Na2Li2AsBr (space group R3m)
functional: PET-MAD-S 1.6 (machine-learned potential)
unit-cell volume (hexagonal axes): 458.1 Å³
number of formula units Z: 3
volume per atom: 25.45 Å³